Q: What does r2SCAN meta-GGA give for AuNaF6 (space group R-3)?
A: The cell volume (hexagonal axes, 24 atoms) is 342.5 Å³.

Q: What does HISS give for BaScP (space group P4/nmm)?
A: The cell volume is 191.6 Å³ and the number of atoms in the cell is 6.

Q: What does mBEEF give for V3TaMo2C4 (space group P-3m1)?
A: The cell volume is 113.4 Å³ and the number of atoms in the cell is 10.

Q: What does r2SCAN meta-GGA give for MoTl2O6 (space group P2/c)?
A: The cell volume (Z = 4) is 480.2 Å³.

Q: What does PBE+U give for Cu3Ni9O16 (space group P-4m2)?
A: The cell volume is 283.4 Å³, the number of atoms in the cell is 28 and the volume per atom is 10.12 Å³.

Task: estimate the HSE06 hybrid DFT result for NbLa2NaO6 (space group R3).
Answer: cell volume (hexagonal axes) 429.0 Å³, number of atoms in the cell 30 and volume per atom 14.30 Å³

Task: estimate the PET-OMAD-S+D3(BJ) (machine-learned potential) result for SnZrS4 (space group P2/m).
Answer: cell volume 125.5 Å³, number of formula units Z 1 and volume per atom 20.92 Å³

Task: estimate the DFT-LDA result for InCu2Ni2Pd (space group P3m1).
Answer: cell volume (Z = 1) 74.96 Å³